Formula  Space group  Functional  Remark  Result
Cu3TaSe4  P-43m  PET-OMAD-S (machine-learned potential)  -  conventional cell volume (8 atoms) 169.6 Å³
TaTiPtAl3  P63mc  EAM (force field)  doubtful: it relaxed to a cell whose proportions differ from the given one's by over 8%  unit-cell volume 200.2 Å³; number of atoms in the cell 12
calcium peroxide  Pna21, no. 33  HSE06  -  cell volume 150.8 Å³; number of formula units Z 4
Pt3Cs2Se4  Fmmm, no. 69  rev-vdW-DF2  -  unit cell volume (36 atoms) 1057 Å³
CoGdSrO4  I4mm, no. 107  r2SCAN+U  -  unit cell volume 169.7 Å³; number of atoms in the cell 14
PbNb2C  P63/mmc, no. 194  PET-OMAD-S (machine-learned potential)  -  volume of the conventional unit cell (Z = 2) 129.9 Å³
Mg2SbAsO6  Cmcm  r2SCAN+D4  -  volume of the unit cell (40 atoms) 512.1 Å³; volume per atom 12.80 Å³
face-centered cubic gold  -  r2SCAN+rVV10  -  conventional cell volume 68.83 Å³; number of atoms in the cell 4
AlMgNi6C2  P4/mmm, no. 123  GGA-PBE  -  volume of the unit cell 109.4 Å³; number of atoms in the cell 10; volume per atom 10.94 Å³
BiCdO2Br  P21/m  r2SCAN+D4  -  unit cell volume (10 atoms) 199.0 Å³
InSc2Se  R3m, no. 160  MS1  -  volume of the unit cell (hexagonal axes) 272.9 Å³; number of formula units Z 3
AlGaInSb3  Imm2, no. 44  r2SCAN+rVV10  -  cell volume V (Z = 2) 368.0 Å³
CsCl-type strontium sulphide  -  AFQMC  -  unit cell volume (Z = 1) 47.60 Å³
SnTi2O5  Pbam, no. 55  r²SCAN  -  volume of the unit cell (32 atoms) 396.8 Å³; volume per atom 12.40 Å³
Hf2InFeO6  P21/c, no. 14  r2SCAN+U  -  volume of the unit cell (Z = 8) 1098 Å³
Ge2Sn3  R3m  LDA  -  unit cell volume (hexagonal axes) 853.0 Å³; number of atoms in the cell 30; volume per atom 28.43 Å³